Calculated properties

Calculations on Bi2 Se1 Si2 in P-1, no. 2 with r2SCAN+rVV10 yield a formation energy of -0.08 eV/atom. With r2SCAN+rVV10, we obtain for C22H36MnN6O12 in P-1 an elastic constant (C24) of -2.0 GPa, an elastic constant (C25) of 1.0 GPa, an elastic constant (C26) of 1.0 GPa, an elastic constant (C34) of 2.5 GPa, an elastic constant (C35) of 2.0 GPa and an elastic constant (C36) of 0.5 GPa. With HSE06, we obtain for Ca1 Ga4 Y1 Zn2 in Amm2, no. 38 (lattice parameters set to CaYAu2Ga4 values) a density of states within about 0.2 eV of the Fermi level of 0.275 states/eV per atom. With r2SCAN, we obtain for Pd3Pt4Zn in C2/m a unscreened plasma energy of free electrons of 5.67 eV, a least unscreened plasma energy over polarisations of 3.98 eV, a plasmonic quality −ε1/ε2 at 633 nm of 0.85, a sunlight absorbed by an opaque piece of 25 %, a daylight through a 10 nm film of 22 % and a mean interband ε2 from 800 to 2500 nm of 51.